Simulation summary

Fe3Be2Ge (space group P6/mmm)
functional: r²SCAN
volume of the conventional unit cell: 76.32 Å³
number of formula units Z: 1
volume per atom: 12.72 Å³

LiCrF6 (space group R-3)
functional: r²SCAN+U
volume of the conventional unit cell (hexagonal axes): 278.2 Å³
number of atoms in the cell: 24

orthorhombic Ca$_2$BaO$_3$ (space group Immm)
functional: r²SCAN
volume of the conventional unit cell (Z = 2): 204.1 Å³

tetragonal CuCo$_2$Hf$_3$ (space group P4/mmm)
functional: GGA-PBEsol
volume of the conventional unit cell (Z = 1): 92.79 Å³
volume per atom: 15.47 Å³

hexagonal Ga$_3$Ag$_2$Ca (space group P6/mmm)
functional: PET-OMAD-S (machine-learned potential)
volume of the conventional unit cell (6 atoms): 112.4 Å³

tetragonal Ti$_2$PbSrO$_6$ (space group P4mm)
functional: GGA-PBE
volume of the conventional unit cell (10 atoms): 128.5 Å³
volume per atom: 12.85 Å³

trigonal MoTa$_2$Se$_2$Te$_4$ (space group P3m1)
functional: rev-vdW-DF2
volume of the conventional unit cell: 228.4 Å³
number of formula units Z: 1

orthorhombic Al$_2$PbS$_4$ (space group Cccm)
functional: r²SCAN
volume of the conventional unit cell: 654.9 Å³
number of atoms in the cell: 28
volume per atom: 23.39 Å³

MoCr3O8 (space group P2/m)
functional: PET-OMat-S (machine-learned potential)
volume of the conventional unit cell (Z = 1): 126.5 Å³

GdZn8In14AlSn8Sb32 (space group P-4)
functional: r²SCAN+rVV10
volume of the conventional unit cell: 2108 Å³
number of atoms in the cell: 64

Sc3ZnN (space group R-3c)
functional: r²SCAN
volume of the conventional unit cell (hexagonal axes): 501.9 Å³
number of atoms in the cell: 30

AgCu2LaBi2 (space group P-3m1)
functional: r²SCAN
volume of the conventional unit cell (6 atoms): 137.0 Å³